First-principles data

FeSi-type AlPt, 600 K | DFT-r2SCAN | median mean free path of heat-carrying phonons 16 nm | median speed of heat-carrying phonons 2.1 km s⁻¹ | median relaxation time τ of the heat carriers 7.9 ps
Ir$_4$ZrMg$_3$ (Im$\bar{3}$m, No. 229) | DFT-r2SCAN | DOS at the Fermi level 0.28 per eV per atom